Computed values

LiHgSi12 (space group No. 191); PBE; conventional cell volume: 422.7 Å³; number of formula units Z: 1
Ti2FePt9 (space group No. 123); PBEsol (remark: not the ground state); conventional cell volume (12 atoms): 176.0 Å³; volume per atom: 14.67 Å³
Fe2S3O12 (space group No. 148); MACE-MPA-0 (machine-learned potential); conventional cell volume (hexagonal axes, Z = 6): 1392 Å³
NaRh2O3(OH) (space group P21/m); r2SCAN; conventional cell volume (16 atoms): 159.8 Å³
HfWNbC3 (space group No. 156); r2SCAN; conventional cell volume: 67.65 Å³; number of atoms in the cell: 6
Hf2ZrTiO8 (space group No. 35); r2SCAN; conventional cell volume: 290.0 Å³; number of formula units Z: 2
YNi4SnAl2 (space group R-3m); MACE-MPA-0 (machine-learned potential); conventional cell volume (hexagonal axes, Z = 3): 380.1 Å³
TiVC (space group No. 62); r2SCAN; conventional cell volume: 142.9 Å³; number of atoms in the cell: 12; volume per atom: 11.91 Å³
Ca3TiCBi2 (space group No. 187); SevenNet-l3i5 (machine-learned potential); conventional cell volume: 181.2 Å³; number of atoms in the cell: 7
Zr2RuOsFe2Sn2 (space group No. 111); HISS; conventional cell volume (16 atoms): 250.5 Å³
CsRhP (space group P63/mmc); r2SCAN+rVV10; conventional cell volume: 157.0 Å³; number of formula units Z: 2; volume per atom: 26.16 Å³
mercuric sulfate (HgSO4) (space group No. 31); HSE06; conventional cell volume: 158.0 Å³; number of atoms in the cell: 12; volume per atom: 13.17 Å³
Ba3SrNb2O9 (space group No. 164); AM05; conventional cell volume (Z = 1): 238.4 Å³
gallium tantalate (GaTaO4) (space group No. 30); MACE-MPA-0+D3(BJ) (machine-learned potential); conventional cell volume: 129.9 Å³; number of formula units Z: 2
Li2InAlTe4 (space group No. 82); HSE06+D3; conventional cell volume (16 atoms): 469.9 Å³
LiNbN2 (space group P2/m); r2SCAN+rVV10; conventional cell volume: 87.68 Å³; number of formula units Z: 2